First-principles data

compound; symmetry; system; method; remark; result
monoclinic Ca4Ru2O9; P21/c; -; DFT (r2SCAN); -; volume 12.2 Å³ per atom
monoclinic TiAu4; C2/m; Cd_Au, substitution level 1/24; DFT (r2SCAN); -; "lattice constant a 9.263 Å; lattice constant b 4.008 Å; lattice constant c 6.519 Å; mean distance from the doped site to its 12 nearest neighbours 2.909 Å; change in volume per atom 0.621 %"
rhombohedral InAl3N2Sb2; R3m; -; r²SCAN+rVV10; -; density of states within about 0.2 eV of the Fermi level 0.156 states/eV per atom
trigonal W2MoSe4S2; P3m1; -; r²SCAN and r²SCAN+rVV10; -; "electronic permittivity 11.2; ionic permittivity 0.15; refractive index 3.35; birefringence 1.451; reflectance below the gap 0.292; electronic polarisability 33.8 Å³ per formula unit"
NiAs-type TiTe; -; -; hybrid DFT (HSE06); -; calculated band gap 0.00 eV
rhombohedral MgCd4S3Se2 (11-20) surface; R3m; 8.3 Å thick; DFT (PBEsol); -; calculated band gap 1.72 eV
C6H12N2O4; P-1; at 2 GPa; r²SCAN+D3(BJ); -; calculated smallest direct gap 3.490 eV
tetragonal MnCoGa2; I4/mmm; -; DFT (r2SCAN); -; "permittivity at 633 nm (ε1) 4.0; permittivity at 633 nm (ε2) 24"
hexagonal CaMnZnH6; P63/mmc; -; DFT (r2SCAN); -; "energy above hull 69 meV/atom; cohesive energy 2.52 eV/atom; density 3.58 g/cm³"
triclinic LiSrP3O9; P-1; -; DFT (r2SCAN); -; distance to the next valence band 0.00 eV
rhombohedral GaAlSb2; R3m; Sb_Al, optimal growth conditions for forming the defect; r²SCAN+rVV10 with HSE06 band edges; -; "formation energy with Fermi level at valence band top (charge +2) 0.56 eV; formation energy with Fermi level at valence band top (charge +1) 1.02 eV; formation energy with Fermi level at valence band top (charge 0) 1.89 eV; formation energy with Fermi level at valence band top (charge -1) 3.18 eV; formation energy with Fermi level at valence band top (charge -2) 4.44 eV"
tetragonal EuRu2Si2 (001) surface; I4/mmm; a half layer of Eu termination above Si; DFT (r2SCAN); -; tensile surface stress averaged over directions 0.0 N/m
monoclinic Sr3Ta2O8; C2/c; -; r²SCAN shifted to the HSE06 gap; -; "onset of direct absorption at 1 per μm 5.81 eV; calculated onset above band gap 0.20 eV; onset of direct absorption at 10 per μm 6.16 eV; direct absorption at 589 nm 0.00 per μm; efficiency of an ideal solar cell 0.5 μm thick by direct absorption 0.0 %"
Ti3Ir2NiSi3; P-62m; -; DFT (PBEsol); -; bulk modulus 212 GPa
defect chalcopyrite ZnGa2Te4; I-4; -; HSE06 + spin-orbit coupling; -; undoped carriers of each sign (900 K) 4.2e+15 per cm³
cubic Sc3ZrRu4; Im-3m; -; SCAN; -; volume 16.4 Å³ per atom
orthorhombic SrZrSe3; Pnma; mobile electrons; r²SCAN + spin-orbit coupling; The undoped crystal's own electrons and holes change the coefficient by 10 μV/K or more up to 10¹⁹ per cm³ at 600 K and up to 10¹⁹ at 900 K, and the second set's often at heavier doping and lower temperature too. Those values hang on the gap, and on giving electrons and holes the same relaxation time. r2SCAN usually makes a gap too narrow. HSE06 gives these bands a gap of 0.69 eV; "highest power factor over relaxation time (300 K) 4.2 ×10¹⁰ W/(m K² s); highest power factor over relaxation time (600 K) 11 ×10¹⁰ W/(m K² s); highest power factor over relaxation time (900 K) 18 ×10¹⁰ W/(m K² s)"
PbOsCl6; C2/c; -; r²SCAN+rVV10; -; mean electron effective mass 16.00 electron masses
Cd3Zn5Te8; Pmm2; neutral Te vacancy (site 5 of 6), 32-atom cell, from the pure elements; r²SCAN+rVV10; -; formation energy 2.81 eV
sodium(100) (Im-3m) deposited on thorium monoselenide (100) (Fm-3m); -; -; r²SCAN+rVV10; -; "work of separation 0.472 J/m²; shortest distance across 3.30 Å; contact potential -0.0193 eV"
trigonal TlPbGaBr6; P3; -; DFT (r2SCAN); doubtful; hole mass (harmonic mean over directions) 1.624 m_e
monoclinic Ni2Pd2Pt5; C2/m; -; r²SCAN + spin-orbit coupling; -; spin magnetisation 0.34 T
Sb2Te(0001) (P-3m1) deposited on zinc sulfide (0001)A (P63mc) [4H polytype]; -; -; r²SCAN+rVV10; this method failed a lab check: work of separation; work of separation 0.506 J/m²
monoclinic InSn3; P21/m; -; DFT (r2SCAN); -; formation energy 0.16 eV per atom